Simulation summary

compound, symmetry, system, method, remark, formation energy [eV per atom], experimental value
Nb3V3Ge2Si, P-62m, magnetic ordering: ferromagnetic, AM05, doubtful: it includes the strain energy of another functional's geometry, -0.5, -
mercuric sulfate, Pmn2_1, -, rVV10, -, -1.1, formation enthalpy = -704.3 kJ/mol (298 K)
ZrVCrN3, P3m1, -, LDA, -, -1.3, -
ordered GaP0.8As0.2, R3m, -, r2SCAN+SOC, -, -0.5, -
Rh2YB2C, I4/mmm, -, r²SCAN, -, -0.7, -
Ta2Ti2CrVC6, C2, -, r²SCAN, doubtful, -0.7, -
CuGaGeSiAs4, I-4, -, HSE06, -, -0.2, -
ZnAl2Te4, I-4, -, HSE06, -, -0.6, -